Calculated properties

HgCrO4 (space group Cmcm) by r²SCAN + spin-orbit coupling → undoped Seebeck coefficient (a, 900 K) -215 μV/K, undoped Seebeck coefficient (b, 900 K) -114 μV/K, undoped Seebeck coefficient (c, 900 K) -47 μV/K
Ag₁₆Cd₇Ge₈NbTe₈Se₂₄ (space group Cm) by r²SCAN+rVV10 → energy of formation -0.27 eV per atom
Ir₃Sc₂Si (space group R3̄m) by r2SCAN meta-GGA → resistivity times mean free path along worst axis 18.3 ×10⁻¹⁶ Ω m²
FeCrV₂ (space group Fm3̄m) by r2SCAN meta-GGA → permittivity at 633 nm (ε1) 4.1, permittivity at 633 nm (ε2) 26
MnN (space group P6₃/mmc) by r2SCAN meta-GGA → resistivity times mean free path along worst axis 22.7 ×10⁻¹⁶ Ω m²
La8CoMn7O24 (space group Pm-3m) by HSE06 hybrid DFT → sizes of the largest moments within atomic spheres (Mn) 3.48 μB, sizes of the largest moments within atomic spheres (Co) 0.53 μB
CrTiO₄H (space group Pmc2₁) by r²SCAN+U → largest atomic moment 2.39 μB, magnetisation 0.00 T, lead of parallel spins over the best other order -6 meV per magnetic atom
RhNbTa₂ (space group P4/mmm) by r2SCAN meta-GGA → absorption of a small sphere in water (400 to 700 nm) 13 μm²/μm³, absorption of a small sphere in water (700 to 1350 nm) 3.1 μm²/μm³
Hf₃AlN(001) grown on chromium aluminum carbide (0001) by r²SCAN+rVV10 → work of separation 4.22 J/m², shortest distance across 2.46 Å, contact potential -0.684 eV
Ti₅Si₄(101) grown on Ba₂HfS₄(001), lattice match 2 by r²SCAN+rVV10 → shortest distance across 2.39 Å, interface dipole 2.25 eV
Cu₂K₂RbCl₇ (space group I4/mmm) by r2SCAN meta-GGA → Curie Weiss temperature -91 K
LaCuTeS (space group P21/c), F on Te's site, in the growth that favours it most by r²SCAN with HSE06 band edges → formation energy with Fermi level in mid gap 2.28 eV
Z-phase NbCrN by r2SCAN meta-GGA → unscreened plasma energy of free electrons 4.79 eV, least unscreened plasma energy over polarisations 0.83 eV, lowest plasmon 17.41 eV, sunlight absorbed by an opaque piece 45 %, daylight through a 10 nm film 20 %, width of hyperbolic range 0.19 eV
CuCrO2 (space group P63/mmc) by r²SCAN+U and HSE06 → static permittivity 8.4
AgLa₂SbS₅ (space group Cmc2₁) by r2SCAN meta-GGA → mean electron mass 0.53 electron masses
Al2NbW5 (space group Cmmm) by DFT (PBEsol) → bulk modulus 240 GPa